DFT results

Rb2HgCd2Te4 (Ibam), (001) surface; r²SCAN+rVV10 (remark: may be polar); surface energy: 0.64 J/m²
VOF₃(001) surface (P2₁/c), terminated by F over O; r²SCAN+rVV10; surface energy: 0.28 J/m²
monoclinic CsSnCl₃(001) surface (P2₁/c), terminated by Cl over Sn; r²SCAN+rVV10; surface energy: 0.15 J/m²
Sc₂Nb(001) surface (C2/m), terminated by Sc over ScNb; r²SCAN; surface energy: 1.69 J/m²